Calculated properties

6H-zinc sulfide (P6_3mc), at 600 K by r2SCAN -> frequency below which heat is carried (50%) 48 cm-1, frequency below which heat is carried (90%) 109 cm-1
tetragonal thallium indium diselenide (I4/mcm), at 300 K by r2SCAN+rVV10 -> frequency below which heat is carried (50%) 44 cm-1, frequency below which heat is carried (90%) 123 cm-1
tetragonal MgHgCd2S4 (I-42m), at 300 K by r2SCAN+rVV10 -> frequency below which heat is carried (50%) 26 cm-1, frequency below which heat is carried (90%) 80 cm-1